First-principles data

Formula; Space group; Method; Plasma frequency [eV]; RMS Fermi velocity [×10⁵ m/s]; Figure of merit ρ_0λ [×10⁻¹⁶ Ω m²]; ω_p,min [eV]; Drude plasma energy (maximum over directions) [eV]; ρ × λ (best axis) [×10⁻¹⁶ Ω m²]
TaNbW2; P4/mmm; DFT-r2SCAN; 7.94; 7.55; 6.72; 7.93; 7.94; 6.59